Simulation summary

Crystal & Symmetry & Functional & Remark & Result \\
\hline
VTlF3 & No. 221 & r2SCAN+rVV10 & - & M_tot per f.u. 0.00 Bohr magnetons \\
K2PtI6O18 & No. 148 & DFT (r2SCAN) & - & net moment per formula unit 0.00 μB \\
MoCo5 & Cmmm & BEEF-vdW & another spin order may be lower & total magnetic moment per formula unit 5.18 μB \\
LiGeSbTe & No. 31 & hybrid DFT (HSE06) & - & magnetic moment 0.00 μB/formula unit \\